DFT results

Task: estimate the r2SCAN+U result for CuMgMn3O8 (space group #12).
Answer: VBM offset between the two spin channels 0.34 eV and absolute difference between majority- and minority-spin CBM energies 0.64 eV

Task: estimate the r2SCAN+rVV10 result for NpO2(IO3)2 (space group #14).
Answer: VBM offset between the two spin channels 0.87 eV and absolute difference between majority- and minority-spin CBM energies 0.52 eV

Q: What does r2SCAN+U+rVV10 give for BiFe2Si2O9 (space group #1)?
A: The VBM offset between the two spin channels is 0.17 eV and the absolute difference between majority- and minority-spin CBM energies is 1.28 eV.

Task: estimate the r2SCAN result for Li2PaUO6 (space group #148).
Answer: VBM offset between the two spin channels 1.86 eV and absolute difference between majority- and minority-spin CBM energies 0.10 eV

Q: What does r2SCAN+rVV10 give for C4H10Cl4NbS2 (space group #4)?
A: The VBM offset between the two spin channels is 1.96 eV and the absolute difference between majority- and minority-spin CBM energies is 0.39 eV.

Q: What does r2SCAN+rVV10 give for C24H26CuO4 (space group P-1)?
A: The VBM offset between the two spin channels is 0.27 eV and the absolute difference between majority- and minority-spin CBM energies is 0.90 eV.

Task: estimate the r2SCAN+rVV10 result for Tl2U2Se5 (space group #64).
Answer: VBM offset between the two spin channels 0.15 eV and absolute difference between majority- and minority-spin CBM energies 0.77 eV

Q: What does r2SCAN+U give for NaEuCu2F8 (space group #97)?
A: The VBM offset between the two spin channels is 0.64 eV and the absolute difference between majority- and minority-spin CBM energies is 2.07 eV.

Q: What does r2SCAN+U give for Co2Ti3V(PO4)6 (space group #1)?
A: The VBM offset between the two spin channels is 2.38 eV and the absolute difference between majority- and minority-spin CBM energies is 0.19 eV.

Q: What does r2SCAN+rVV10 give for Eu2I3Br (space group P3m1)?
A: The VBM offset between the two spin channels is 2.75 eV and the absolute difference between majority- and minority-spin CBM energies is 0.55 eV.

Q: What does r2SCAN+U give for Cs2NaCoF6 (space group #12)?
A: The VBM offset between the two spin channels is 0.03 eV and the absolute difference between majority- and minority-spin CBM energies is 4.69 eV.